Simulation summary

ZrMoGe [#62] by r2SCAN => average on-site harmonic force constant for zirconium 176 N/m, average on-site harmonic force constant for molybdenum 219 N/m, average on-site harmonic force constant for germanium 202 N/m